Simulation summary

SrGaF5 (space group P2_12_12_1) | r²SCAN | distance to the convex hull 16 meV per atom | E_coh 4.79 eV per atom | crystallographic density Dx 4.56 g/cm³
MgYPt6 (space group P4/mmm), neutral Pt_Y, 32-atom supercell | r²SCAN | mean radial shift ⟨Δr⟩ of the defect's first neighbours (negative if inward) -0.068 Å | greatest distance moved by any host atom 0.071 Å
Gd3ONSe2 (space group C2/m), at 600 K | r²SCAN | median mean free path of heat-carrying phonons 14 nm | median group velocity of heat-carrying phonons 2.1 km/s | median relaxation time of heat-carrying phonons 6.3 ps
niobium dioxide (space group I4_1/a), holes | r2SCAN with spin–orbit coupling (remark: The undoped crystal's own electrons and holes change the coefficient by 10 μV/K or more up to 10¹⁹ per cm³ at 600 K and up to 10²⁰ at 900 K, and the second set's often at heavier doping and lower temperature too. Those values, of which some even have their sign reversed, hang on the gap, and on giving electrons and holes the same relaxation time. r2SCAN usually makes a gap too narrow. HSE06 gives these bands a gap of 1.27 eV) | (PF/τ)_max (300 K) 13 ×10¹⁰ W/(m K² s) | (PF/τ)_max (600 K) 25 ×10¹⁰ W/(m K² s) | (PF/τ)_max (900 K) 28 ×10¹⁰ W/(m K² s)
Al5As3S3 (space group Pmm2), Va_As, 1c site at fractional coordinates (0.5, 0, 0.26), growth optimized for forming this defect | r2SCAN with HSE06 band edges (remark: further charges may be stable) | midgap formation energy 2.76 eV
PdAs3 (space group Im-3) | r²SCAN | N(EF) 0.55 per eV per atom
LaPuN2I (space group P2_1/m) | r²SCAN | cell volume per atom 24 Å³/atom
Na2MgPb (space group P63/mmc) | HSE06 with spin–orbit coupling | electrical conductivity per relaxation time σ/τ of the undoped material at 300 K 17 ×10¹⁸ per Ω m s | electrical conductivity per relaxation time σ/τ of the undoped material at 600 K 18 ×10¹⁸ per Ω m s | electrical conductivity per relaxation time σ/τ of the undoped material at 900 K 21 ×10¹⁸ per Ω m s